Calculations on tetragonal Ba2CoCuN (No. 123) with DFT (r2SCAN) yield a bulk modulus of 55 GPa.